First-principles data

crystal  symmetry  functional  result
CsYZn₃Se₅  R3m, #160  r2SCAN meta-GGA  unit cell volume (hexagonal axes, 30 atoms) 794.7 Å³; volume per atom 26.49 Å³
AlB2N3  P63/mmc  rev-vdW-DF2  volume of the unit cell (Z = 2) 135.5 Å³
Hf3Ti2N5  I4/mmm  GGA-PBE  unit cell volume 222.2 Å³; number of atoms in the cell 20
La₂HfN  Immm, #71  PET-OMat-S (machine-learned potential)  unit cell volume 206.5 Å³; number of formula units Z 2; volume per atom 25.81 Å³
NaKTaNbO₆  R3, #146  MACE-MPA-0 (machine-learned potential)  volume of the conventional unit cell (hexagonal axes) 441.2 Å³; number of formula units Z 3
In₅GaAs₆  P3m1, #156  GGA-PBE  volume of the unit cell (Z = 1) 344.0 Å³
K₂TlPBr₆  R3̄, #148  MACE-MPA-0 (machine-learned potential)  cell volume (hexagonal axes) 1113 Å³; number of formula units Z 3
ScHf₂N  Cmmm, #65  SOGGA11  conventional cell volume 146.6 Å³; number of formula units Z 2; volume per atom 18.32 Å³
La₅RhGa₂  Pbam, #55  r2SCAN meta-GGA  unit cell volume (Z = 2) 473.9 Å³
AlGaP₂  F4̄3m, #216  GFN1-xTB (tight binding)  unit cell volume 1403 Å³; number of formula units Z 16
SnSeTe  C2/m, #12  GGA-PBEsol  volume of the unit cell (12 atoms) 328.6 Å³
Ag  Im-3m  DFT-LDA  unit cell volume 32.67 Å³; number of atoms in the cell 2
Ti5W4Al  P4/mmm  EAM (force field)  unit cell volume (Z = 1) 168.5 Å³
YPt2NiB  P4/mmm  r2SCAN meta-GGA  cell volume V (Z = 1) 74.86 Å³
LaFeO₂S  P4/mmm, #123  GGA-PBE  volume of the conventional unit cell 72.17 Å³; number of formula units Z 1; volume per atom 14.43 Å³
Sr2SiO4  I4/mmm  HISS  volume of the conventional unit cell (Z = 2) 165.0 Å³